compound & functional & remark & result \\
\hline
crystalline Mo3TaN4 on amorphous Al2O3 with 2 O/nm² between them & r²SCAN & a learned potential made the glass & work function of the parted electrode 4.618 eV; unrelaxed work of separation 2.423 J/m² \\
LaTa–Al$_{2}$O$_{3}$ interface & r²SCAN & a learned potential made the glass & work function of the parted electrode 2.72 eV; unrelaxed work of separation 2.72 J/m² \\
crystalline Hf$_{3}$VN$_{4}$–HfO$_{2}$ interface, with 7 interfacial O atoms per nm² & r²SCAN & a learned potential made the glass & work function of the parted electrode 5.314 eV \\
Nb3Au on amorphous HfSiO4 & r²SCAN & a learned potential made the glass & work function of the parted electrode 4.174 eV; unrelaxed work of separation 1.117 J/m² \\
Os3Nb on amorphous HfO2 & r²SCAN & a learned potential made the glass & work function of the parted electrode 4.197 eV; unrelaxed work of separation 2.855 J/m² \\
RhTi on amorphous Al2O3 & r²SCAN & a learned potential made the glass & work function of the parted electrode 3.75 eV; unrelaxed work of separation 2.61 J/m² \\
crystalline MoTiC$_{2}$–Al$_{2}$O$_{3}$ interface, with 4.5 interfacial O atoms per nm² & r²SCAN & a learned potential made the glass & work function of the parted electrode 4.987 eV \\
crystalline Ru–Al$_{2}$O$_{3}$ interface & r²SCAN & a learned potential made the glass & work function of the parted electrode 4.978 eV; unrelaxed work of separation 1.302 J/m² \\
BeTi–Al$_{2}$O$_{3}$ interface & r²SCAN & a learned potential made the glass & work function of the parted electrode 3.57 eV; unrelaxed work of separation 3.58 J/m² \\
crystalline Ru–HfSiO$_{4}$ interface, with 4.5 interfacial O atoms per nm² & r²SCAN & a learned potential made the glass & work function of the parted electrode 5.630 eV; unrelaxed work of separation 1.062 J/m² \\
largely disordered Hf$_{3}$Cu–Al$_{2}$O$_{3}$ interface, with 2 interfacial O atoms per nm² & r²SCAN & a learned potential made the glass & work function of the parted electrode 3.639 eV; unrelaxed work of separation 3.645 J/m² \\
crystalline Pt$_{3}$Ti–HfSiO$_{4}$ interface, with 4.5 interfacial O atoms per nm² & r²SCAN & a learned potential made the glass & work function of the parted electrode 5.351 eV; unrelaxed work of separation 2.312 J/m² \\
crystalline MoWN$_{2}$–ZrO$_{2}$ interface & r²SCAN & a learned potential made the glass & work function of the parted electrode 3.768 eV; unrelaxed work of separation 2.426 J/m² \\
Ni$_{3}$Ir–ZrO$_{2}$ interface & r²SCAN & a learned potential made the glass & work function of the parted electrode 4.435 eV; unrelaxed work of separation 2.123 J/m² \\
crystalline HfZr on amorphous Al2O3 with 7 O/nm² between them & r²SCAN & a learned potential made the glass & work function of the parted electrode 3.805 eV; unrelaxed work of separation 2.364 J/m² \\
crystalline V$_{3}$TiN$_{4}$–Al$_{2}$O$_{3}$ interface, with 4.5 interfacial O atoms per nm² & r²SCAN & a learned potential made the glass & work function of the parted electrode 5.805 eV \\